Calculated properties

compound & symmetry & case & functional & Al solution energy E_sol [eV] & enthalpy of solution of Al at saturation [eV] & Al solute misfit volume ΔV [Å^3] \\
\hline
orthorhombic PtSi2 (platinum silicide) & Pnnm & dilute Al impurity & DFT (r2SCAN) & 0.01 & 1.13 & 2.8 \\